DFT results

## La8Nb7VO32 in P2
r2SCAN+rVV10 results
magnetic moment: 0.00 μB/formula unit

## RbGeTe2 in I-42m
r2SCAN+rVV10 results
magnetic moment: 0.00 μB/formula unit

## strontium gallium oxide (SrGa2O4) in No. 14
hybrid DFT (HSE06) results
magnetic moment: 0.00 μB/formula unit

## BiCaFeO6Sr in No. 216
DFT (PBEsol) results
remark: not the ground state
magnetic moment: 2.93 μB/formula unit